Calculated properties

At the r²SCAN+rVV10 level, tristrontium dibismuthide (space group R3̄) shows an atomic volume of 39.7 Å^3/atom.
At the DFT-r2SCAN level, MgAuO₂ (space group P1̄) shows an atomic volume of 12.5 Å^3/atom.
According to r²SCAN+rVV10, Ba7AuBi2O2 (space group I4/mmm) has an atomic volume of 34.1 Å^3/atom.
At the WC level, MgTlO6I (space group P312) shows an atomic volume of 12.4 Å^3/atom.
At the DFT-r2SCAN level, La2Ag2O5 (space group C2/m) (-1.5% biaxial strain in the (100) plane) shows an atomic volume of 15.0 Å^3/atom.
According to DFT-PBEsol, HfPd₂Ag₃ (space group P4/mmm) has an atomic volume of 16.6 Å^3/atom.
At the DFT-PBEsol level, Sr₆Cu₂AuBi₃ (space group Immm) shows an atomic volume of 30.0 Å^3/atom.
According to DFT-PBEsol, Ti₂TaW₅ (space group C2/m) has an atomic volume of 15.8 Å^3/atom.
According to PET-OMat-S+D3(BJ) (machine-learned potential), PbH3Br (space group Cmc21) (at 5 GPa) has an atomic volume of 15.1 Å^3/atom.
According to SevenNet-0 (machine-learned potential), Nb₃Si₅C₈ (space group P3m1) (-1.2% uniaxial strain along [1-100]) has an atomic volume of 11.7 Å^3/atom.
According to PET-OMat-S (machine-learned potential), ZrMoN (space group P4/nmm) (+0.5% uniaxial strain along [110]) has an atomic volume of 13.6 Å^3/atom.
At the DFT-HSE06 level, HfScPdAu₃ (space group Imm2) shows an atomic volume of 17.9 Å^3/atom.